Computed values

[r2SCAN with spin–orbit coupling] SrAl₂Sb₂ (strontium aluminum antimonide) in R3̄m, #166, negative charge carriers (e⁻) (remark: The undoped crystal's own electrons and holes change the coefficient by 10 μV/K or more up to 10¹⁹ per cm³ at 300 K, up to 10¹⁹ at 600 K and up to 10²⁰ at 900 K, and the second set's often at heavier doping and lower temperature too. Those values hang on the gap, and on giving electrons and holes the same relaxation time. r2SCAN usually makes a gap too narrow. HSE06 gives these bands a gap of 0.29 eV): thermopower S with 1e+18 carriers/cm³ at 600 K = -58 uV/K, thermopower S with 1e+19 carriers/cm³ at 600 K = -172 uV/K, thermopower S with 1e+20 carriers/cm³ at 600 K = -199 uV/K, thermopower S with 1e+21 carriers/cm³ at 600 K = -60 uV/K
[HSE06 with spin–orbit coupling] BaMo4O8(PO4)2 in I-42m, electrons (remark: The electrons are so heavy that they may hop rather than move in bands, which the calculation assumes): thermopower S with 1e+18 carriers/cm³ at 600 K = -817 uV/K, thermopower S with 1e+19 carriers/cm³ at 600 K = -618 uV/K, thermopower S with 1e+20 carriers/cm³ at 600 K = -419 uV/K, thermopower S with 1e+21 carriers/cm³ at 600 K = -216 uV/K